When tetragonal Sc₂NiAu [P4/mmm, No. 123] is calculated with r2SCAN, the principal EFG component V_zz at the Sc site is 0.15 ×10²¹ V/m², the η_Q(Sc) is 0.00, the modulus of the scandium nuclear quadrupole coupling e²Qq/h is 0.820 MHz, the frequency of the uppermost Sc NQR line is 0.176 MHz, the principal EFG component V_zz at the Ni site is 0.62 ×10²¹ V/m² and the η_Q(Ni) is 0.00. When hexagonal La₃NiAl₃Si₂ [P6̄2m, No. 189] is calculated with r2SCAN, the principal EFG component V_zz at the Si site is -5.28 ×10²¹ V/m² and the η_Q(Si) is 0.00. We ran r2SCAN on La2GeSi3 [Fmmm] and found that its principal EFG component V_zz at the Ge site is -10.6 ×10²¹ V/m², its η_Q(Ge) is 0.16, its modulus of the germanium nuclear quadrupole coupling e²Qq/h is 50.1 MHz and its frequency of the uppermost Ge NQR line is 8.33 MHz. We ran r2SCAN on Sc2Ni6Ga [C2/m] and found that its principal EFG component V_zz at the Sc site is 1.04 ×10²¹ V/m², its η_Q(Sc) is 0.03, its modulus of the scandium nuclear quadrupole coupling e²Qq/h is 5.52 MHz, its frequency of the uppermost Sc NQR line is 1.18 MHz, its principal EFG component V_zz at the Ga site is -7.62 ×10²¹ V/m² and its η_Q(Ga) is 0.13. We ran r2SCAN+rVV10 on orthorhombic KTlHgSe₂ [Pccm, No. 49] and found that its principal EFG component V_zz at the K site is 0.93 ×10²¹ V/m², its η_Q(K) is 0.43, its modulus of the potassium nuclear quadrupole coupling e²Qq/h is 1.36 MHz, its frequency of the uppermost K NQR line is 0.699 MHz and its principal EFG component V_zz at the Tl site is -5.81 ×10²¹ V/m². When monoclinic C₁₆H₁₆ClNO₂S₂ [Pc, No. 7] is calculated with r2SCAN+rVV10, the principal EFG component V_zz at the N site is -7.65 ×10²¹ V/m², the η_Q(N) is 0.17, the modulus of the nitrogen nuclear quadrupole coupling e²Qq/h is 3.78 MHz, the frequency of the uppermost N NQR line is 3.00 MHz, the principal EFG component V_zz at the Cl site is 35.2 ×10²¹ V/m² and the η_Q(Cl) is 0.14. We ran r2SCAN on orthorhombic Zr₅Ru₆Sb [Immm, No. 71] and found that its principal EFG component V_zz at the Sb site is 2.75 ×10²¹ V/m², its η_Q(Sb) is 0.34, its modulus of the antimony nuclear quadrupole coupling e²Qq/h is 36.1 MHz and its frequency of the uppermost Sb NQR line is 10.6 MHz. When monoclinic K₃CrS₃ [C2/m, No. 12] is calculated with r2SCAN+rVV10, the principal EFG component V_zz at the Cr site is -0.59 ×10²¹ V/m², the η_Q(Cr) is 0.63, the modulus of the chromium nuclear quadrupole coupling e²Qq/h is 2.13 MHz and the frequency of the uppermost Cr NQR line is 1.13 MHz. We ran r2SCAN+U on monoclinic Li₄FeSi₂O₇ [Cc, No. 9] and found that its principal EFG component V_zz at the Fe site is 16.7 ×10²¹ V/m² and its η_Q(Fe) is 0.79. We ran r2SCAN+rVV10 on orthorhombic YMnInSe₃ [Cmcm, No. 63] and found that its principal EFG component V_zz at the Y site is 3.65 ×10²¹ V/m², its η_Q(Y) is 0.28, its principal EFG component V_zz at the Mn site is -3.59 ×10²¹ V/m², its η_Q(Mn) is 0.11, its modulus of the manganese nuclear quadrupole coupling e²Qq/h is 28.7 MHz and its frequency of the uppermost Mn NQR line is 8.58 MHz. We ran r2SCAN+rVV10 on monoclinic Ba₂SiSe₄ [P2₁/c, No. 14] and found that its principal EFG component V_zz at the Si site is -0.77 ×10²¹ V/m² and its η_Q(Si) is 0.68. When rhombohedral Ba₂PdCuAl₆ [R3̄m, No. 166] is calculated with r2SCAN, the principal EFG component V_zz at the Ba site is -11.8 ×10²¹ V/m², the η_Q(Ba) is 0.00, the modulus of the barium nuclear quadrupole coupling e²Qq/h is 67.5 MHz, the frequency of the uppermost Ba NQR line is 33.7 MHz, the principal EFG component V_zz at the Pd site is 0.18 ×10²¹ V/m² and the η_Q(Pd) is 0.00. When monoclinic RbTlCuCl₅ [C2/c, No. 15] is calculated with r2SCAN+U+rVV10, the principal EFG component V_zz at the Rb site is 4.94 ×10²¹ V/m², the η_Q(Rb) is 0.11, the modulus of the rubidium nuclear quadrupole coupling e²Qq/h is 16.0 MHz, the frequency of the uppermost Rb NQR line is 7.99 MHz, the principal EFG component V_zz at the Tl site is -3.20 ×10²¹ V/m² and the η_Q(Tl) is 0.90. We ran r2SCAN+rVV10 on monoclinic Cs₃Al₂P₃ [P2₁/m, No. 11] and found that its principal EFG component V_zz at the Al site is -2.09 ×10²¹ V/m², its η_Q(Al) is 0.75, its modulus of the aluminum nuclear quadrupole coupling e²Qq/h is 7.42 MHz and its frequency of the uppermost Al NQR line is 2.05 MHz. We ran r2SCAN on trigonal LiURuO₆ [P3̄1c, No. 163] and found that its principal EFG component V_zz at the Li site is -0.05 ×10²¹ V/m², its η_Q(Li) is 0.00, its modulus of the lithium nuclear quadrupole coupling e²Qq/h is 0.048 MHz, its frequency of the uppermost Li NQR line is 0.024 MHz, its principal EFG component V_zz at the Ru site is -0.87 ×10²¹ V/m² and its η_Q(Ru) is 0.00. When MgMnUO6 [P42nm] is calculated with r2SCAN+U, the principal EFG component V_zz at the Mg site is -0.59 ×10²¹ V/m², the η_Q(Mg) is 0.42, the modulus of the magnesium nuclear quadrupole coupling e²Qq/h is 2.82 MHz, the frequency of the uppermost Mg NQR line is 0.817 MHz, the principal EFG component V_zz at the Mn site is 1.96 ×10²¹ V/m² and the η_Q(Mn) is 0.37.